First-principles data

At the r²SCAN+rVV10 level, orthorhombic Sr-In-Bi compound Sr$_3$In$_4$Bi$_4$ (Immm) shows a strontium 4d density of states at the Fermi energy per eV per strontium atom of 0.13, an indium 5s density of states at the Fermi energy per eV per indium atom of 0.13, an indium 5p density of states at the Fermi energy per eV per indium atom of 0.24, a bismuth 6s density of states at the Fermi energy per eV per bismuth atom of 0.038 and a bismuth 6p density of states at the Fermi energy per eV per bismuth atom of 0.18.
At the r²SCAN level, Ta5GeB2 (I4/mcm) shows a tantalum 5d density of states at the Fermi energy per eV per tantalum atom of 0.42, a germanium 4s density of states at the Fermi energy per eV per germanium atom of 0.012, a germanium 4p density of states at the Fermi energy per eV per germanium atom of 0.046 and a boron 2p density of states at the Fermi energy per eV per boron atom of 0.069.
At the r²SCAN level, Sc2CoGaSe (P4/nmm) shows a scandium 3d density of states at the Fermi energy per eV per scandium atom of 0.63, a cobalt 3d density of states at the Fermi energy per eV per cobalt atom of 0.45, a gallium 4s density of states at the Fermi energy per eV per gallium atom of 0.008, a gallium 4p density of states at the Fermi energy per eV per gallium atom of 0.29 and a selenium 4p density of states at the Fermi energy per eV per selenium atom of 0.047.
At the r²SCAN level, orthorhombic Ni-Pd-Pt compound Ni$_4$PdPt$_5$ (Pmmm) shows a nickel 3d density of states at the Fermi energy per eV per nickel atom of 1.15, a palladium 4d density of states at the Fermi energy per eV per palladium atom of 0.67 and a platinum 5d density of states at the Fermi energy per eV per platinum atom of 0.56.
At the r²SCAN level, tetragonal Hf-Zr-Ni compound Hf$_2$ZrNi$_9$ (P4/mmm) shows a hafnium 5d density of states at the Fermi energy per eV per hafnium atom of 0.13, a zirconium 4d density of states at the Fermi energy per eV per zirconium atom of 0.15 and a nickel 3d density of states at the Fermi energy per eV per nickel atom of 0.081.
According to r²SCAN, hexagonal copper silicide Cu$_{10}$Si$_3$ (P6$_3$/m) has a copper 3d density of states at the Fermi energy per eV per copper atom of 0.074 and a silicon 3p density of states at the Fermi energy per eV per silicon atom of 0.33.
At the r²SCAN+rVV10 level, orthorhombic copper indium titanium telluride CuInTiTe$_3$ (Cmcm) shows a copper 3d density of states at the Fermi energy per eV per copper atom of 0.040, an indium 5s density of states at the Fermi energy per eV per indium atom of 0.060, an indium 5p density of states at the Fermi energy per eV per indium atom of 0.037, a titanium 3d density of states at the Fermi energy per eV per titanium atom of 0.46, a tellurium 5s density of states at the Fermi energy per eV per tellurium atom of 0.003 and a tellurium 5p density of states at the Fermi energy per eV per tellurium atom of 0.094.
According to r²SCAN, AgPdTe (P4/nmm) has a silver 4d density of states at the Fermi energy per eV per silver atom of 0.087, a palladium 4d density of states at the Fermi energy per eV per palladium atom of 0.45, a tellurium 5s density of states at the Fermi energy per eV per tellurium atom of 0.026 and a tellurium 5p density of states at the Fermi energy per eV per tellurium atom of 0.70.
At the r²SCAN level, tetragonal Ni-Zn-In compound Ni$_6$ZnIn (P4/mmm) shows a nickel 3d density of states at the Fermi energy per eV per nickel atom of 0.66, a zinc 3d density of states at the Fermi energy per eV per zinc atom of 0.023, an indium 5s density of states at the Fermi energy per eV per indium atom of 0.18 and an indium 5p density of states at the Fermi energy per eV per indium atom of 0.16.
At the r²SCAN level, orthorhombic Ni-Pd-Al compound NiPd$_6$Al (Cmmm) shows a nickel 3d density of states at the Fermi energy per eV per nickel atom of 0.67, a palladium 4d density of states at the Fermi energy per eV per palladium atom of 0.55 and an aluminum 3p density of states at the Fermi energy per eV per aluminum atom of 0.18.
At the r²SCAN level, MnFe3Al (P21/c) shows a manganese 3d density of states at the Fermi energy per eV per manganese atom of 0.55, an iron 3d density of states at the Fermi energy per eV per iron atom of 0.54 and an aluminum 3p density of states at the Fermi energy per eV per aluminum atom of 0.23.
At the r²SCAN level, Sc2PdPt9 (P4/mmm) shows a scandium 3d density of states at the Fermi energy per eV per scandium atom of 0.23, a palladium 4d density of states at the Fermi energy per eV per palladium atom of 0.88 and a platinum 5d density of states at the Fermi energy per eV per platinum atom of 0.97.
According to r²SCAN, hexagonal Sc$_4$AlN$_2$S (P-6m2) has a scandium 3d density of states at the Fermi energy per eV per scandium atom of 0.66, an aluminum 3p density of states at the Fermi energy per eV per aluminum atom of 0.30, a nitrogen 2p density of states at the Fermi energy per eV per nitrogen atom of 0.030 and a sulfur 3p density of states at the Fermi energy per eV per sulfur atom of 0.040.
At the r²SCAN level, tetragonal Na-Mg-In compound Na$_4$MgIn$_3$ (P-4m2) shows an indium 5s density of states at the Fermi energy per eV per indium atom of 0.032 and an indium 5p density of states at the Fermi energy per eV per indium atom of 0.58.
At the r²SCAN+rVV10 level, Ag3AuTe2 (Ibam) shows a silver 4d density of states at the Fermi energy per eV per silver atom of 0.033, a gold 5d density of states at the Fermi energy per eV per gold atom of 0.025, a tellurium 5s density of states at the Fermi energy per eV per tellurium atom of 0.002 and a tellurium 5p density of states at the Fermi energy per eV per tellurium atom of 0.19.
According to r²SCAN+rVV10, hexagonal Er-Mn-Bi compound Er$_6$MnBi$_2$ (P-62m) has an erbium 5d density of states at the Fermi energy per eV per erbium atom of 0.46, a manganese 3d density of states at the Fermi energy per eV per manganese atom of 0.12, a bismuth 6s density of states at the Fermi energy per eV per bismuth atom of 0.004 and a bismuth 6p density of states at the Fermi energy per eV per bismuth atom of 0.052.
According to r²SCAN, tetragonal W-Co compound WCo$_8$ (I4/mmm) has a tungsten 5d density of states at the Fermi energy per eV per tungsten atom of 1.24 and a cobalt 3d density of states at the Fermi energy per eV per cobalt atom of 0.85.
At the r²SCAN level, orthorhombic Ca-Y-Ag-In compound CaY$_2$Ag$_3$In$_3$ (Amm2) shows a calcium 3d density of states at the Fermi energy per eV per calcium atom of 0.44, an yttrium 4d density of states at the Fermi energy per eV per yttrium atom of 0.82, a silver 4d density of states at the Fermi energy per eV per silver atom of 0.046, an indium 5s density of states at the Fermi energy per eV per indium atom of 0.037 and an indium 5p density of states at the Fermi energy per eV per indium atom of 0.44.
According to r²SCAN, trigonal Pt-Au-In compound PtAuIn$_2$ (P-3m1) has a platinum 5d density of states at the Fermi energy per eV per platinum atom of 0.18, a gold 5d density of states at the Fermi energy per eV per gold atom of 0.062, an indium 5s density of states at the Fermi energy per eV per indium atom of 0.085 and an indium 5p density of states at the Fermi energy per eV per indium atom of 0.45.
At the r²SCAN level, orthorhombic Cu$_3$GeS$_4$ (Pmn2$_1$) shows a copper 3d density of states at the Fermi energy per eV per copper atom of 0.63, a germanium 4s density of states at the Fermi energy per eV per germanium atom of 0.006, a germanium 4p density of states at the Fermi energy per eV per germanium atom of 0.056 and a sulfur 3p density of states at the Fermi energy per eV per sulfur atom of 0.50.
According to r²SCAN, cubic Sc-Ir-Ga compound Sc$_2$IrGa (Fm-3m) has a scandium 3d density of states at the Fermi energy per eV per scandium atom of 0.43, an iridium 5d density of states at the Fermi energy per eV per iridium atom of 0.39, a gallium 4s density of states at the Fermi energy per eV per gallium atom of 0.049 and a gallium 4p density of states at the Fermi energy per eV per gallium atom of 0.26.
According to r²SCAN, BaIrIn3 (Pnma) has a barium 5d density of states at the Fermi energy per eV per barium atom of 0.54, an iridium 5d density of states at the Fermi energy per eV per iridium atom of 0.57, an indium 5s density of states at the Fermi energy per eV per indium atom of 0.054 and an indium 5p density of states at the Fermi energy per eV per indium atom of 0.41.
According to r²SCAN, tetragonal Pr-Fe-Ag compound Pr$_6$Fe$_{13}$Ag (I4/mcm) has a praseodymium 5d density of states at the Fermi energy per eV per praseodymium atom of 1.04, an iron 3d density of states at the Fermi energy per eV per iron atom of 0.54 and a silver 4d density of states at the Fermi energy per eV per silver atom of 0.047.
According to r²SCAN, cubic Sc-Ni-Ag compound Sc$_{12}$Ni$_6$Ag (Im-3) has a scandium 3d density of states at the Fermi energy per eV per scandium atom of 1.05, a nickel 3d density of states at the Fermi energy per eV per nickel atom of 0.35 and a silver 4d density of states at the Fermi energy per eV per silver atom of 0.017.